Computed values

r2SCAN predicts that Y3Au3Bi4 in I-43d has a conventional cell volume (40 atoms) of 1035 Å³ and a volume per atom of 25.87 Å³.
r2SCAN+rVV10 gives Te (tellurium) in No. 221 a unit-cell volume of 31.89 Å³ and a number of atoms in the cell of 1.
r2SCAN gives zinc-blende calcium sulphide a volume of the conventional unit cell of 248.2 Å³ and a number of atoms in the cell of 8.
PET-OMat-S (machine-learned potential) predicts that tungsten vanadium carbide (WVC2) in No. 38 has a conventional cell volume (16 atoms) of 158.6 Å³.
r2SCAN+D4 predicts that AlSeBr in No. 14 has a unit-cell volume of 337.6 Å³, a number of formula units Z of 4 and a volume per atom of 28.13 Å³.
r2SCAN gives intermetallic Ni5RhIn3Sn3 in No. 25 a unit-cell volume of 209.3 Å³ and a number of formula units Z of 1.
r2SCAN+rVV10 predicts that copper cadmium aluminum selenide (CuCd2AlSe4) in No. 82 has a cell volume V of 393.4 Å³ and a number of formula units Z of 2.
r2SCAN0 predicts that B2 GaNi in No. 221 has a volume of the conventional unit cell (Z = 1) of 23.36 Å³.